formula & space group & functional & remark & result \\
\hline
Ba7Ca8Ni(O2)16 & P1, No. 1 & PBE0 & - & volume of the unit cell 712.3 Å³; number of atoms in the cell 48 \\
GeS2 & P4_2/nmc, No. 137 & r2SCAN+D3(BJ) & - & volume of the unit cell 132.6 Å³; number of formula units Z 2 \\
beryllium mercury zinc sulfide (Be2HgZn3S6) & P3m1, No. 156 & DFT (PBEsol) & - & volume of the unit cell 221.7 Å³; number of formula units Z 1 \\
BaSrSb2O7 & Amm2, No. 38 & r2SCAN meta-GGA & - & volume of the unit cell (Z = 4) 639.6 Å³; volume per atom 14.54 Å³ \\
hafnium aluminum phosphide (Hf4AlP) & I422, No. 97 & r2SCAN meta-GGA & - & volume of the unit cell 225.0 Å³; number of atoms in the cell 12 \\
zinc titanium fluoride (ZnTiF6) & P-1, No. 2 & CHGNet 0.3.0 (machine-learned potential) & - & volume of the unit cell (8 atoms) 115.0 Å³ \\
cubic antiperovskite Ba3NSb & - & PBE+D3(BJ) & - & volume of the unit cell (Z = 1) 169.4 Å³ \\
Co-Ni-Be compound CoNiBe3 & I4mm, No. 107 & r2SCAN meta-GGA & - & volume of the unit cell 84.20 Å³; number of formula units Z 2 \\
hcp Hf & P63/mmc & optB88-vdW & - & volume of the unit cell (2 atoms) 44.75 Å³ \\
Mn-Ru-Pt compound MnRuPt6 & C2/m, No. 12 & r2SCAN meta-GGA & - & volume of the unit cell 240.2 Å³; number of atoms in the cell 16 \\
iridium tungsten oxide (IrWO4) & I4_1md, No. 109 & CHGNet 0.3.0 (machine-learned potential) & - & volume of the unit cell 277.5 Å³; number of atoms in the cell 24 \\
cubic CoGe & - & DFT (PBEsol) & - & volume of the unit cell 95.79 Å³; number of atoms in the cell 8 \\
Ca3Mg4Ag2La3 & Imm2 & DFT (PBEsol) & - & volume of the unit cell 676.7 Å³; number of atoms in the cell 24 \\
InTe-II & - & PET-OMAD-S (machine-learned potential) & - & volume of the unit cell 232.3 Å³; number of formula units Z 4 \\
Ba2BN2Cl & R-3m, No. 166 & r2SCAN meta-GGA & - & volume of the unit cell (hexagonal axes, 18 atoms) 439.2 Å³ \\
Cs5CuI4 & P4/m & r2SCAN+rVV10 & - & volume of the unit cell 454.3 Å³; number of atoms in the cell 10 \\
ordered ScGa0.5Al0.5 & Fm-3m, No. 225 & r2SCAN+rVV10 & - & volume of the unit cell 300.0 Å³; number of atoms in the cell 16 \\
InAlB2N4 & I-42m & MACE-MPA-0 (machine-learned potential) & - & volume of the unit cell 147.3 Å³; number of atoms in the cell 16 \\
CuAu-ordered GaSb0.5As0.5 & - & r2SCAN meta-GGA & - & volume of the unit cell (4 atoms) 102.9 Å³ \\
manganese phosphide (Mn7P4) & P-6m2, No. 187 & PET-OMat-S (machine-learned potential) & - & volume of the unit cell (11 atoms) 131.2 Å³ \\
Lu4O5I2 & R-3m, No. 166 & r2SCAN meta-GGA & - & volume of the unit cell (hexagonal axes) 592.7 Å³; number of atoms in the cell 33 \\
CsMnCl3·2H2O & Pcca, No. 54 & r2SCAN+U & - & volume of the unit cell (Z = 4) 760.3 Å³ \\
ordered In0.5Al0.5N & Cm, No. 8 & r2SCAN meta-GGA & - & volume of the unit cell 509.6 Å³; number of atoms in the cell 40 \\
CaZr2SeO8 & Cmmm, No. 65 & MS-B86bl & - & volume of the unit cell (24 atoms) 299.3 Å³ \\
Ta-W compound Ta3W2 & R-3m, No. 166 & PET-OMAD-S (machine-learned potential) & - & volume of the unit cell (hexagonal axes) 252.0 Å³; number of atoms in the cell 15 \\
magnesium zinc mercury sulfide (MgZnHg2S4) & I-42m, No. 121 & HSE06 hybrid DFT & - & volume of the unit cell 376.0 Å³; number of formula units Z 2 \\
ordered Mg0.5Zn0.5Au & P4/mmm, No. 123 & r2SCAN meta-GGA & - & volume of the unit cell 65.84 Å³; number of atoms in the cell 4 \\
barium iron tantalum oxide (Ba2FeTaO6) & Fm-3m, No. 225 & PBE0 & not the ground state & volume of the unit cell (Z = 4) 530.8 Å³; volume per atom 13.27 Å³ \\
Rb2CuAuCl2Br4 & I4/mmm, No. 139 & DFT (PBEsol) & - & volume of the unit cell 580.5 Å³; number of formula units Z 2 \\
palladium tin sulfide (PdSnS) & P2_13, No. 198 & DFT (PBE) & - & volume of the unit cell (12 atoms) 239.6 Å³ \\
Cs2Mg2PtTiSb2O12 & P312, No. 149 & r2SCAN meta-GGA & - & volume of the unit cell 345.8 Å³; number of atoms in the cell 20 \\
MnPtO4 & C2/m & r2SCAN+D3(BJ) & - & volume of the unit cell (12 atoms) 133.9 Å³; volume per atom 11.16 Å³ \\